| compound | space group | theory | result |
|---|---|---|---|
| CsCuF3 | #140 | HSE06 | size of the largest magnetic moment inside any copper atomic sphere 0.79 Bohr magnetons |
| Pd6PtCu | #123 | r2SCAN | optical dielectric constant (real part, 633 nm) -17; ε_2 at 633 nm 19 |
| EuAgBi | #186 | HSE06 | calculated energy band gap 0.00 eV |
| GeSe (001) with a MoO3 (100) overlayer | - | r2SCAN+rVV10 with HSE06 band edges | barrier height for holes going from MoO3 to GeSe -2.67 eV; barrier height for electrons going from GeSe to MoO3 -0.79 eV |